{"compound": "tetragonal La9InAl2", "space_group": "P4/mmm", "method": "r²SCAN", "nearest-neighbour bond length d(La–Al) [angstrom]": 3.51, "shortest La–La distance [angstrom]": 3.52, "nearest-neighbour bond length d(La–In) [angstrom]": 3.55}
{"compound": "Na2Mo2O5(SeO3)2", "space_group": "C2/c", "method": "r²SCAN", "nearest-neighbour bond length d(Se–O) [angstrom]": 1.69, "nearest-neighbour bond length d(Mo–O) [angstrom]": 1.71, "nearest-neighbour bond length d(Na–O) [angstrom]": 2.38}